Simulation summary

## K2P3 [Fddd]
LAK results
unit cell volume: 2287 Å³
number of atoms in the cell: 80
volume per atom: 28.59 Å³